DFT results

1. CsCaGaTe3 in Cmcm: r2SCAN+rVV10 calculated min. direct gap 0.96 eV, calculated band gap in the presence of spin-orbit coupling 0.82 eV
2. monoclinic Ag3BiF6 in #14: DFT-HSE06 calculated min. direct gap 4.22 eV, calculated band gap in the presence of spin-orbit coupling 3.73 eV, calculated lowest direct energy gap with spin–orbit effects 4.16 eV